Simulation summary

When rock-salt HfB (Fm-3m) is calculated with PBEsol, the c44 is 56.46 GPa, the VRH Poisson's ratio is 0.284, the polycrystalline longitudinal sound velocity is 5.173 km/s, the isotropic aggregate VS is 2.842 km/s and the Debye temperature from elastic wave velocities is 393.4 K.
When CaMg2Bi2 (P-3m1) is calculated with PET-OMAD-S (machine-learned potential), the c44 is 25.98 GPa, the VRH Poisson's ratio is 0.225, the polycrystalline longitudinal sound velocity is 3.431 km/s, the isotropic aggregate VS is 2.044 km/s and the Debye temperature from elastic wave velocities is 218.1 K.
When Heusler HfCu2Al (Fm-3m) is calculated with PBEsol, the c44 is 75.65 GPa, the VRH Poisson's ratio is 0.333, the polycrystalline longitudinal sound velocity is 4.797 km/s, the isotropic aggregate VS is 2.399 km/s and the Debye temperature from elastic wave velocities is 329.2 K.
We ran PBEsol on L21 ScAu2Al and found that its c44 is 37.20 GPa, its VRH Poisson's ratio is 0.408, its polycrystalline longitudinal sound velocity is 3.843 km/s, its isotropic aggregate VS is 1.512 km/s and its Debye temperature from elastic wave velocities is 197.6 K.